compound & symmetry & case & method & remark & result \\
\hline
Hf24Ga6SiC17 & P31m & - & rev-vdW-DF2 & - & density of states within about 0.4 eV of the Fermi energy 0.221 states/eV per atom \\
trigonal S$_{7}$TaTeW$_{3}$ & P3m1 & - & HSE12 & - & density of states within about 0.4 eV of the Fermi energy 0.161 states/eV per atom \\
rhombohedral MoO$_{6}$Y$_{3}$ & R$\bar{3}$ & - & DFT (LDA) & doubtful: a missing or small moment may come from starting with too little spin, or none & density of states within about 0.4 eV of the Fermi energy 0.609 states/eV per atom \\
RhPd3 & Pm-3m & - & DFT (LDA) & - & density of states within about 0.4 eV of the Fermi energy 1.700 states/eV per atom \\
orthorhombic AuLaNiSn$_{2}$ & Cmme & substitutional Sb on the Sn site (SbSn) (5-fold site), 1 in 12 & DFT-r2SCAN & - & density of states within about 0.4 eV of the Fermi energy 0.392 states/eV per atom \\
orthorhombic Au$_{3}$Mn$_{2}$Zn & Cmmm & - & MGGAC & - & density of states within about 0.4 eV of the Fermi energy 0.383 states/eV per atom; largest local magnetic moment (spin contribution) 4.175 μ_B \\
rhombohedral Bi$_{3}$La$_{8}$SnTe$_{4}$ & R$\bar{3}$m & neutral La vacancy (VLa) (next to 3 Bi and 3 Te), 32-atom cell & TM & - & density of states within about 0.4 eV of the Fermi energy 0.313 states/eV per atom \\
Ti3Mo4RuN8 & Cm & - & DFT-HSE06 & - & density of states within about 0.4 eV of the Fermi energy 0.236 states/eV per atom \\
triclinic Ge$_{3}$Sb$_{2}$SeTe$_{5}$ & P1 & substitutional Sn on the Ge site (SnGe) (site 2 of 3), 1 in 9 & DFT-HSE06 & doubtful & density of states within about 0.4 eV of the Fermi energy 0.193 states/eV per atom \\
Sr2Pd4SnSb3 & P-4m2 & neutral Sb vacancy (5-fold site), 30-atom cell & DFT-r2SCAN & - & density of states within about 0.4 eV of the Fermi energy 0.438 states/eV per atom \\
tetragonal HfIn$_{8}$Ta$_{3}$ & I4/mmm & - & r2SCAN+SOC & - & density of states within about 0.4 eV of the Fermi energy 0.418 states/eV per atom \\
Ba2CuNi3P8 & P-4m2 & - & HLE17 & - & density of states within about 0.4 eV of the Fermi energy 0.320 states/eV per atom \\
monoclinic C$_{7}$Cr$_{8}$P & C2 & - & DFT-PBEsol & - & density of states within about 0.4 eV of the Fermi energy 0.589 states/eV per atom; mixing enthalpy with respect to Cmcm CrP and Cmcm CrC 68.88 meV per atom \\
rhombohedral Co$_{4}$Cu$_{3}$Ni & R$\bar{3}$m & neutral Cu vacancy (VCu), 32-atom cell & DFT-r2SCAN & - & density of states within about 0.4 eV of the Fermi energy 0.796 states/eV per atom; electron spin polarization in an energy window around E$_{F}$ -66.55 %; total spin magnetic moment of the cell 31.79 μ_B; largest local magnetic moment (spin contribution) 1.977 μ_B \\
triclinic Ag$_{3}$Al$_{5}$ & P1 & neutral Al vacancy (VAl) (site 3 of 5), 32-atom cell & DFT-r2SCAN & doubtful & density of states within about 0.4 eV of the Fermi energy 0.325 states/eV per atom \\
orthorhombic B$_{2}$CoSc & Amm2 & - & rVV10 & - & density of states within about 0.4 eV of the Fermi energy 0.671 states/eV per atom \\